Calculated properties

With HSEsol, we obtain for monoclinic ordered CdSnAs₁.₅P₀.₅ in C2, No. 5 a net magnetic moment μ of 0.00 μB per atom. Calculations on trigonal RuCo₃Ni₄Ge₄ in P3m1, No. 156 with rMS-RPBEl yield a net magnetic moment μ of 0.26 μB per atom. With r2SCAN+D4, we obtain for rhombohedral As₂PoSe₂ in R3̄m, No. 166 a net magnetic moment μ of 0.00 μB per atom. With r2SCAN+U, we obtain for orthorhombic LiBaMnO₃ in Cmcm, No. 63 a net magnetic moment μ of 0.00 μB per atom.